Computed values

Formula & Symmetry & Theory & Remark & Result \\
\hline
Al$_5$Ni$_2$RuCo$_2$ & P4mm & r²SCAN & another spin order may be lower & net magnetic moment 0.81 μB per formula unit \\
MnFe5CoNi & Immm & LDA & another spin order may be lower & magnetic moment 15.60 μB/formula unit \\
In$_4$PbSrI$_8$ & I-4 & r2SCAN+rVV10 & - & magnetic moment per formula unit 0.00 μB \\
Pt$_2$Li$_3$ & R-3m & r²SCAN & - & net magnetic moment 0.00 μB/formula unit \\
NbKB$_2$O$_6$ & Pmn2$_1$ & r²SCAN & - & net moment per formula unit 0.00 μB \\
NbRbOI$_4$ & C2 & r²SCAN & - & total magnetic moment per formula unit 0.00 μB \\
lanthanum ferrite & P4/mbm & TM & another spin order may be lower & total magnetic moment per formula unit 2.91 μB \\
ScZnAg$_2$F$_7$ & Imm2 & r²SCAN & - & net moment 0.00 μB/formula unit \\